ilmenite-type NiMnO₃ | r²SCAN+U | root mean square atomic displacement (Ni, ∥ c, 298 K) 0.062 Å | rms thermal displacement of Ni atoms normal to the c axis at 298 K 0.060 Å | root mean square atomic displacement (Mn, ∥ c, 298 K) 0.054 Å | rms thermal displacement of Mn atoms normal to the c axis at 298 K 0.050 Å | root mean square atomic displacement (O, ∥ c, 298 K) 0.066 Å | rms thermal displacement of O atoms normal to the c axis at 298 K 0.063 Å
Ba₄Fe₂WMoO₁₂ [C2, No. 5] | r²SCAN+U | rms displacement of Ba along the a axis at 298 K 0.080 Å | square root of the b-axis mean-square displacement of Ba at 298 K 0.080 Å | root mean square atomic displacement (Ba, ∥ c, 298 K) 0.080 Å | rms displacement of Fe along the a axis at 298 K 0.073 Å | square root of the b-axis mean-square displacement of Fe at 298 K 0.070 Å | root mean square atomic displacement (Fe, ∥ c, 298 K) 0.073 Å
In₂SnSe [I-42d, No. 122] | r²SCAN+rVV10 | root mean square atomic displacement (In, ∥ c, 298 K) 0.143 Å | rms thermal displacement of In atoms normal to the c axis at 298 K 0.140 Å | root mean square atomic displacement (Sn, ∥ c, 298 K) 0.139 Å | rms thermal displacement of Sn atoms normal to the c axis at 298 K 0.134 Å | root mean square atomic displacement (Se, ∥ c, 298 K) 0.123 Å | rms thermal displacement of Se atoms normal to the c axis at 298 K 0.122 Å
Rb₅LiNiSi₂O₈ [C2/c, No. 15] | r²SCAN+U | rms displacement of O along the a axis at 298 K 0.125 Å | square root of the b-axis mean-square displacement of O at 298 K 0.135 Å | root mean square atomic displacement (O, ∥ c, 298 K) 0.121 Å